Calculated properties

compound  space group  method  remark  result
ZnBeTe$_{2}$  R3m  PBEsol  doubtful: it relaxed to a cell whose proportions differ from the given one's by over 8%  conventional cell volume (hexagonal axes) 299.2 Å³; number of atoms in the cell 12
AsSeBr  P3m1  r2SCAN+rVV10  -  unit cell volume (Z = 1) 77.21 Å³
RbRhVCl6  P312  r2SCAN+U+rVV10  -  volume of the conventional unit cell (Z = 1) 246.7 Å³
half-Heusler TiIrAs  F-43m  PBEsol  -  conventional cell volume (12 atoms) 202.8 Å³
CsAs3F10  P21/m  r2SCAN  -  volume of the unit cell (Z = 2) 515.5 Å³
Ga2TiO4Se  Pnc2  r2SCAN+U+rVV10  -  unit cell volume (Z = 4) 446.1 Å³
Ga$_{2}$Co$_{3}$V  P4/mmm  HSE06  -  cell volume (Z = 1) 68.26 Å³
AlPdMg  Amm2  r2SCAN  -  unit cell volume (24 atoms) 405.1 Å³; volume per atom 16.88 Å³
Sn$_{2}$Hf$_{2}$S$_{7}$Se  Cm  PBEsol  -  volume of the conventional unit cell (24 atoms) 555.4 Å³; volume per atom 23.14 Å³
Bi$_{3}$O$_{2}$Te$_{3}$  I4/mmm  r2SCAN+rVV10  -  unit-cell volume 844.5 Å³; number of formula units Z 4; volume per atom 26.39 Å³
MgK$_{2}$H$_{4}$  I4/mmm  r2SCAN  -  unit cell volume 217.4 Å³; number of atoms in the cell 14
Ga$_{2}$CuLa$_{3}$  Pnma  r2SCAN  -  unit cell volume (Z = 4) 650.6 Å³; volume per atom 27.11 Å³
Ru$_{2}$AuYO$_{6}$  Cmcm  r2SCAN  -  conventional cell volume (40 atoms) 506.0 Å³; volume per atom 12.65 Å³
Ni$_{2}$Sr$_{3}$O$_{5}$  Immm  r2SCAN+U  -  unit cell volume 271.2 Å³; number of formula units Z 2; volume per atom 13.56 Å³
AlGaN$_{2}$  P3m1  PET-MAD-S 1.6 (machine-learned potential)  -  unit-cell volume 130.8 Å³; number of formula units Z 3; volume per atom 10.90 Å³
NaK$_{2}$BP$_{2}$  C2/m  AM05  -  volume of the unit cell (24 atoms) 653.4 Å³